CeYO2Se [Cm] by DFT-r2SCAN -> total spin moment 1.0 μB per formula unit
Mg4BeH4(BH4)6 [P-4] by DFT-r2SCAN -> total spin moment 0.00 μB per formula unit
Sc6AgIn5 [P2/m] by DFT-r2SCAN -> magnetic moment 0.00 μB per formula unit
AuSn5As4 [I4/mmm] by DFT-r2SCAN -> net moment 0.00 μB/formula unit
CeNi3B2 [P6/mmm] by DFT-r2SCAN -> magnetic moment 1.29 μB per formula unit
NiCo3 [Pm-3m] by WC -> magnetic moment per formula unit 5.60 μB
Bi4Te3Se3 [R3m] by HSE06+D3 -> total moment μ_tot 0.00 μB per formula unit
Mg5AgGa2 [Pbam] by DFT-r2SCAN -> total spin moment per formula unit 0.00 μB
Ru2Co3Ag [P4/mmm] by r2SCAN-L (remark: another spin order may be lower) -> magnetic moment 4.68 μB per formula unit
Lu4Sc2Hf4C8Bi [P2/m] by DFT-r2SCAN -> magnetic moment 0.00 μB per formula unit
MnGaAlTe3Se [Pmn21] by r2SCAN+rVV10 -> net moment per formula unit 0.00 μB
PbSnTa2S4 [P-3m1] by DFT-r2SCAN -> net moment 0.00 μB/formula unit
ScHfCN [R-3m] by DFT-r2SCAN -> net magnetic moment 0.00 μB/formula unit
LaBiRu2O6 [P4/mmm] by DFT-PBEsol (remark: another spin order may be lower) -> total magnetic moment 0.96 μB/formula unit
Ni2In-type dimagnesium silicide by DFT-r2SCAN -> net moment 0.00 μB/formula unit
Al7Ge2Si5Se6 [P3m1] by DFT-PBEsol -> total spin moment 0.00 μB per formula unit
SrGaS3 [C2/c] by DFT-r2SCAN -> magnetic moment per formula unit 0.00 μB
MnCrO4 (manganese(II) chromate) [Cmcm] by r2SCAN+rVV10 -> magnetic moment per formula unit 5.00 μB
InAlO2 [P2_13] by DFT-HSE06 -> magnetic moment 0.00 μB/formula unit
MgPt2Co [C2/m] by DFT-r2SCAN (remark: another spin order may be lower) -> net magnetic moment 2.32 μB per formula unit
RbKPdP2 [Cmcm] by DFT-r2SCAN -> total magnetic moment 0.00 μB per formula unit
margarosanite (Ca2PbSi3O9) by r2SCAN+rVV10 -> net magnetic moment 0.00 μB/formula unit
FeAl2B6 [C2/m] by DFT-PBEsol (remark: another spin order may be lower) -> net magnetic moment 1.96 μB/formula unit
Ni3Fe [R-3m] by DFT (LDA) -> total moment μ_tot 4.02 μB per formula unit
NaLiRe2N4 [P-3m1] by DFT-r2SCAN -> total magnetic moment 0.00 μB per formula unit
MnFeCo6 [Cmmm] by DFT-PBEsol (remark: doubtful; another spin order may be lower) -> net moment per formula unit 7.33 μB
Mg3BiSb [P3m1] by r2SCAN+rVV10 -> total moment μ_tot 0.00 μB per formula unit
Li2OsCl6 [R-3] by r2SCAN+D3(BJ)+SOC (remark: another spin order may be lower) -> net moment 1.84 μB/formula unit
CsCoS2 [Immm] by DFT-r2SCAN (remark: other calculations of this phase find no net moment) -> net magnetic moment 3.71 μB/formula unit
SrAuGa2Si [I4mm] by DFT-r2SCAN -> total spin moment 0.00 μB per formula unit
HgPdTe [Pnma] by DFT-r2SCAN -> net moment 0.00 μB/formula unit
YGa3 [P63/mmc] by DFT-r2SCAN -> total spin moment 0.00 μB/formula unit